crystal	space group	theory	critical temperature for antiferromagnetic order [K]	mean-field critical temperature [K]	Weiss constant θ [K]	energy width of the spin-wave spectrum [meV]	maximum magnon propagation speed [km/s]	minimum magnon velocity v_min [km/s]
V5In	Cmmm	r²SCAN	865	1120	-350	530	110	78